Simulation summary

- 3C-elemental silver: EAM (force field) unit cell volume (4 atoms) 68.42 Å³
- Ga7AlS8 (gallium aluminum sulfide) in P3m1, trigonal: rVV10 cell volume V 357.8 Å³, number of formula units Z 1
- CuGeInS4 in I-4, tetragonal: r²SCAN cell volume V (Z = 2) 313.5 Å³, volume per atom 22.39 Å³
- strontium aluminate (SrAl2O4) in Fd-3m, cubic: PET-MAD-S 1.6+D3(BJ) (machine-learned potential) volume of the unit cell 643.6 Å³, number of atoms in the cell 56
- La2CuO2 in I4/mmm: r²SCAN volume of the unit cell (Z = 2) 212.6 Å³
- CaRu2P2 in I4/mmm: r²SCAN conventional cell volume (10 atoms) 161.5 Å³
- Al3As2InN2 in Cm, monoclinic: HSEsol unit cell volume 261.4 Å³, number of atoms in the cell 16
- rhombohedral aluminium fluoride: GGA-PBEsol volume of the conventional unit cell (hexagonal axes) 265.9 Å³, number of formula units Z 6
- SrMnCu2As2 (strontium manganese copper arsenide) in P4/nmm, tetragonal: r²SCAN unit cell volume 229.9 Å³, number of formula units Z 2, volume per atom 19.16 Å³
- diamond cubic silicon: r²SCAN unit cell volume 161.4 Å³, number of atoms in the cell 8, volume per atom 20.17 Å³
- C2NNbW2 in Amm2, orthorhombic: HISS volume of the unit cell 123.9 Å³, number of formula units Z 2
- Y6Rh5Zn in Immm: r²SCAN volume of the unit cell (24 atoms) 487.9 Å³
- K2GdReH6 (potassium gadolinium rhenium hydride) in Fm-3m, cubic: r²SCAN unit cell volume 519.2 Å³, number of formula units Z 4, volume per atom 12.98 Å³
- NaICl in P1: HSE unit cell volume 204.5 Å³, number of formula units Z 2
- Ti3TaCo4Al4 in Pmm2: MACE-MPA-0 (machine-learned potential) (remark: doubtful: it relaxed to a cell whose proportions differ from the given one's by over 8%) unit cell volume 167.3 Å³, number of atoms in the cell 12, volume per atom 13.94 Å³
- ordered In0.5Al0.5Sb in P-4m2, tetragonal: revTPSS cell volume 128.4 Å³, number of atoms in the cell 4
- BiMnHfO5 (bismuth manganese hafnium oxide) in Pbam, orthorhombic: r2SCAN+U conventional cell volume (Z = 4) 420.8 Å³
- CoCu intermetallic in R-3m, rhombohedral: MEAM (force field) unit-cell volume (hexagonal axes, 6 atoms) 69.65 Å³, volume per atom 11.61 Å³
- FeIr4In3 intermetallic in P4/mmm, tetragonal: r2SCAN+rVV10 cell volume 126.5 Å³, number of atoms in the cell 8
- Ag3InGa2Se6 (silver indium gallium selenide) in I-4, tetragonal: r2SCAN+rVV10 unit cell volume 1224 Å³, number of atoms in the cell 48, volume per atom 25.49 Å³
- Mg4CoCu3 in P4/mmm: DFT-LDA volume of the conventional unit cell 111.6 Å³, number of formula units Z 1, volume per atom 13.95 Å³
- Ca3NiSn3 intermetallic in C2/m, monoclinic: r2SCAN+rVV10 unit cell volume 723.0 Å³, number of formula units Z 4
- CdHg2BeTe4 (cadmium mercury beryllium telluride) in I-4, tetragonal: SG4 unit cell volume 490.6 Å³, number of formula units Z 2
- As2C2HfW3 in P3m1, trigonal: MACE-MPA-0 (machine-learned potential) volume of the conventional unit cell 108.7 Å³, number of formula units Z 1